Simulation summary

Ni₂MgP (Pnma, No. 62) was studied in r2SCAN, where its r²SCAN adhesion energy per unit area on copper (111) equals 2.28 J m-2, its r²SCAN-calculated excess energy per unit area of the interface with Cu(111) equals 0.77 J m-2 and its W_ad/W_coh with Cu(111) (r2SCAN) equals 0.727.